r²SCAN gives the (100) surface of Ca2Pt2Pd2P3 [I-4m2] (8.2 Å film) an electronic density of states near the Fermi level (within about 0.2 eV) of 0.467 states/eV per atom.
mBEEF predicts that Ag1 Ti2 [I4/mmm] (-2.25% uniaxial strain along [001]) has an electronic density of states near the Fermi level (within about 0.2 eV) of 0.450 states/eV per atom and an average vF of 4.248 10⁵ m/s.
optB88-vdW gives Cu1 Ru1 Ti1 [I4mm] an electronic density of states near the Fermi level (within about 0.2 eV) of 0.927 states/eV per atom and an average vF of 2.363 10⁵ m/s.
GGA-PBEsol predicts that WC-type NbN [P6̄m2] (-2% uniaxial strain along [11-20]) has an electronic density of states near the Fermi level (within about 0.2 eV) of 0.113 states/eV per atom, a strain energy per atom of 7.372 meV/atom and an axial stress under uniaxial loading (tensile positive) of -11.06 GPa.
HSE predicts that Ca1 Cd1 [Pnma] (on the lattice of CaZn) has an electronic density of states near the Fermi level (within about 0.2 eV) of 0.642 states/eV per atom.
optB86b-vdW gives Ag1 Cd1 Y2 [P4/mmm] (+2.4% biaxial strain in the (001) plane, other dimensions held) an electronic density of states near the Fermi level (within about 0.2 eV) of 0.983 states/eV per atom, an average vF of 2.879 10⁵ m/s, a strain energy per atom of 11.95 meV/atom and an average in-plane normal stress (+ tensile, − compressive) of 3.256 GPa.
LDA predicts that CoAg2Cu2Al5 [Cm] has an electronic density of states near the Fermi level (within about 0.2 eV) of 0.302 states/eV per atom.
LDA predicts that ε-Ag₃Sn has an electronic density of states near the Fermi level (within about 0.2 eV) of 0.264 states/eV per atom.
r²SCAN gives Ge1 Ni2 Si1 Ti2 [P4mm] an electronic density of states near the Fermi level (within about 0.2 eV) of 0.482 states/eV per atom, a direction-averaged Drude plasma frequency of 2.136 eV, an intraband plasma frequency ωp (E ∥ ab) of 2.159 eV, a Drude ħω_p (c-axis component) of 2.091 eV, a mean ρ0 × λ over crystal directions of 27.80 10⁻¹⁶ Ω m² and a basal-plane ρλ of 30.14 10⁻¹⁶ Ω m².
GGA-PBEsol gives Mg3Lu4Al [P4/mmm] (+1.2% biaxial strain in the (001) plane) an electronic density of states near the Fermi level (within about 0.2 eV) of 0.838 states/eV per atom, a strain energy per atom of 0.812 meV/atom and an average in-plane normal stress (+ tensile, − compressive) of 0.578 GPa.
HSE gives Ga5 Hf1 [Cmmm] (on the lattice of HfAl5) an electronic density of states near the Fermi level (within about 0.2 eV) of 0.359 states/eV per atom.
GGA-PBEsol predicts that L12 Pt3Ge [Pm-3m] has an electronic density of states near the Fermi level (within about 0.2 eV) of 0.381 states/eV per atom and an average vF of 3.297 10⁵ m/s.
HSE predicts that Ni1 Sc1 Ti1 [P6̄2m] has an electronic density of states near the Fermi level (within about 0.2 eV) of 0.449 states/eV per atom.
WC predicts that Mg1 Ni2 [Fd3̄m] has an electronic density of states near the Fermi level (within about 0.2 eV) of 0.958 states/eV per atom.
GGA-PBEsol predicts that L21 VNi₂Al has an electronic density of states near the Fermi level (within about 0.2 eV) of 0.955 states/eV per atom and an average vF of 2.286 10⁵ m/s.
LDA predicts that Ag5 Cu3 [P4/mmm] has an electronic density of states near the Fermi level (within about 0.2 eV) of 0.275 states/eV per atom.
r2SCAN+SOC gives Zn2ScPd3 [P4/mmm] an electronic density of states near the Fermi level (within about 0.2 eV) of 0.299 states/eV per atom.
HSE gives Al1 Au2 [P6₃/mmc] (remark: doubtful: it relaxed to a cell whose proportions differ from the given one's by over 8%) an electronic density of states near the Fermi level (within about 0.2 eV) of 0.246 states/eV per atom.
GGA-PBEsol predicts that La3 O1 Zn1 [Pm3̄m] (on the lattice of MgLa3O) (remark: doubtful) has an electronic density of states near the Fermi level (within about 0.2 eV) of 0.680 states/eV per atom.
r²SCAN gives a Nb2 Ta6 Ti1(101̄0) slab [P3̄m1] (8.0 Å film) an electronic density of states near the Fermi level (within about 0.2 eV) of 1.351 states/eV per atom.
r²SCAN gives Al1 In3 O1 [Pm3̄m] (on the lattice of Sc3AlO) an electronic density of states near the Fermi level (within about 0.2 eV) of 0.385 states/eV per atom, a c11 of 219.8 GPa, a c12 of 134.2 GPa and a c44 of -11.47 GPa.
HISS predicts that Ag3 Pt2 Y1 [Imm2] has an electronic density of states near the Fermi level (within about 0.2 eV) of 0.220 states/eV per atom.
M06-SX predicts that As2 Nb1 Si2 Zr1 [P4mm] has an electronic density of states near the Fermi level (within about 0.2 eV) of 0.169 states/eV per atom.
HSE predicts that Ag5 Ni1 Sn2 [R3m] has an electronic density of states near the Fermi level (within about 0.2 eV) of 0.267 states/eV per atom.